## B32 LiGa, (110) slab
r²SCAN results
remark: on (110), N next to Li, H to Ga
energy of NH3's fragments side by side in r2SCAN: -0.75 eV